compound & symmetry & theory & result \\
\hline
PbB4O7 & Pmn21 & r2SCAN meta-GGA & c$_{V}$(298 K) 0.429 J g⁻¹ K⁻¹ \\
V$_{6}$RuIr & Amm2 & r2SCAN meta-GGA & real part of the dielectric constant at a wavelength of 633 nm -2.4; imaginary part of the relative permittivity at 633 nm 35 \\
PrBS$_{3}$ & Pna2$_{1}$ & r2SCAN meta-GGA & C11 67.2 GPa; C12 52.9 GPa; C13 47.8 GPa; C22 90.3 GPa; C23 40.2 GPa; C33 97.2 GPa \\
CaNi$_{3}$(CO$_{3}$)$_{4}$ & R32 & r²SCAN+U and HSE06 & highest longitudinal-optic (LO) polar mode frequency 1614 cm^-1 \\